* RbCsK3F5 (space group Cm): DFT-PBEsol unit cell volume 417.7 Å³, number of atoms in the cell 20
* Ga6PAs2Sb3 (space group Cm): DFT (r2SCAN) cell volume (Z = 2) 604.9 Å³, volume per atom 25.20 Å³